{"formula": "TiMo2CoP4", "sg": "P-3m1", "xc": "r2SCAN meta-GGA", "permittivity at 633 nm (ε1)": 9.4, "permittivity at 633 nm (ε2)": 17}
{"formula": "Nb2RhPd", "sg": "P4/mmm", "xc": "r2SCAN meta-GGA", "permittivity at 633 nm (ε1)": -14, "permittivity at 633 nm (ε2)": 31}
{"formula": "MgCoSi", "sg": "P4/nmm", "xc": "r2SCAN meta-GGA", "permittivity at 633 nm (ε1)": -3.0, "permittivity at 633 nm (ε2)": 16}
{"formula": "Mo3Ru2N", "sg": "P4132", "xc": "r2SCAN meta-GGA", "permittivity at 633 nm (ε1)": -4.1, "permittivity at 633 nm (ε2)": 43}
{"formula": "Ni3PtGa2", "sg": "Cmmm", "xc": "r2SCAN meta-GGA", "permittivity at 633 nm (ε1)": -7.1, "permittivity at 633 nm (ε2)": 21}
{"formula": "Ba2YO4", "sg": "I4/mmm", "xc": "r2SCAN meta-GGA", "permittivity at 633 nm (ε1)": 0.85, "permittivity at 633 nm (ε2)": 0.16}
{"formula": "CrPt2Zn", "sg": "I4/mmm", "xc": "r2SCAN meta-GGA", "permittivity at 633 nm (ε1)": -2.7, "permittivity at 633 nm (ε2)": 46}
{"formula": "HfPtCu4", "sg": "F-43m", "xc": "r2SCAN meta-GGA", "permittivity at 633 nm (ε1)": 13, "permittivity at 633 nm (ε2)": 11}
{"formula": "MgAg5Ga6", "sg": "C2/m", "xc": "r2SCAN meta-GGA", "permittivity at 633 nm (ε1)": -20, "permittivity at 633 nm (ε2)": 17}
{"formula": "YRhBi", "sg": "P-62m", "xc": "r2SCAN meta-GGA", "permittivity at 633 nm (ε1)": 8.0, "permittivity at 633 nm (ε2)": 13}
{"formula": "La5IrS4", "sg": "I4/mmm", "xc": "r2SCAN+rVV10", "permittivity at 633 nm (ε1)": 0.25, "permittivity at 633 nm (ε2)": 4.8}
{"formula": "MgRhAs", "sg": "P-62m", "xc": "r2SCAN meta-GGA", "permittivity at 633 nm (ε1)": 2.3, "permittivity at 633 nm (ε2)": 14}